Computed values

At the PET-OMAD-S (machine-learned potential) level, tetragonal intermetallic MgPt8 (I4/mmm) shows a volume of the conventional unit cell of 269.1 Å³, a number of atoms in the cell of 18 and a volume per atom of 14.95 Å³.